| Crystal | Symmetry | Method | Result |
|---|---|---|---|
| In2GaSb3 | Imm2 | r²SCAN | cell volume 396.0 Å³; number of formula units Z 2 |
| Ta₅Mo | P3̄m1, no. 164 | GGA-PBEsol | unit-cell volume 103.4 Å³; number of atoms in the cell 6; volume per atom 17.23 Å³ |
| ScTaAl₂ | Pmn2₁, no. 31 | GGA-PBEsol | unit cell volume (8 atoms) 146.8 Å³ |
| HgCdTeSe | R3m, no. 160 | r²SCAN+rVV10 | cell volume (hexagonal axes) 378.8 Å³; number of formula units Z 3 |